Simulation summary

(100)-oriented K2PtAs2 surface (Cmcm), t_film = 6.3 Å
functional: r²SCAN
surface electron affinity: 1.05 eV

(010)-oriented Sn2SiS4 surface (P2_1/c), top layer S, then S and S, from the bulk band edges
functional: r²SCAN+rVV10
surface electron affinity: 3.83 eV

(20-1)-oriented Ag2ZrTe3 surface (C2/m), top layer Te, then Te and Zr, from the bulk band edges
functional: HSE
surface electron affinity: 4.37 eV

(021)-oriented K3Zr(SO4)F5·H2O surface (P2_1/c), top layer H (out of K2FH), then O (out of OF), K, H, F (out of OF), OF, KOF, OF, K2F (out of K2FH) and S, from the bulk band edges
functional: r²SCAN
surface electron affinity: 0.84 eV

ZrTiO4 (zirconium titanate) (P2/c), (10-1) surface, top layer O, then ZrTiO2, from the bulk band edges
functional: r²SCAN
surface electron affinity: 3.85 eV

(010)-oriented SrScAgTe3 surface (P2_1/m), t_film = 8.5 Å
functional: GGA-PBEsol
surface electron affinity: 3.65 eV

(010)-oriented Mg6S5Se surface (C2/m), t_film = 11.1 Å
functional: SCAN+rVV10
surface electron affinity: 3.06 eV

(101)-oriented Ag3CuIn4Te8 surface (P-4), top layer AgCu, then 2 Te and Ag, from the bulk band edges
functional: HSE
surface electron affinity: 4.38 eV

TiGeTe4 (Cmc2_1), two-dimensional crystal, 2 monolayers
functional: r²SCAN+D3(BJ)
surface electron affinity: 4.17 eV

(100)-oriented MgHg2Cd2Te5 surface (I-4m2), top layer MgHg2Cd2Te5, then MgHg2Cd2Te5, from the bulk band edges
functional: r²SCAN+rVV10
surface electron affinity: 4.68 eV

(001)-oriented chalcopyrite zinc silicon phosphide surface (I-42d), top layer a half layer of P, then ZnSi, from the bulk band edges
functional: HSE
surface electron affinity: 4.21 eV

(131)-oriented BaSr5Te6 surface (C2/m), top layer BaSr5Te6, then BaSr5Te6, from the bulk band edges
functional: r²SCAN+rVV10
surface electron affinity: 2.61 eV

(100)-oriented orthorhombic gallium ferrite surface, top layer 3 O, then Fe2Ga2O3, from the bulk band edges
functional: r²SCAN+U
surface electron affinity: 4.61 eV

(100)-oriented Ba2GaSbS5 surface (Pnma), top layer S, then Sb, from the bulk band edges
functional: r²SCAN+rVV10
surface electron affinity: 3.68 eV

BaAgF5 (P-1), (010) surface, 13.5 Å film
functional: AM05
surface electron affinity: 6.46 eV

(101)-oriented Nd3ReO7 surface (Cmcm), top layer O, then O and O, from the bulk band edges
functional: r²SCAN
remark: 4f levels left out
surface electron affinity: 3.36 eV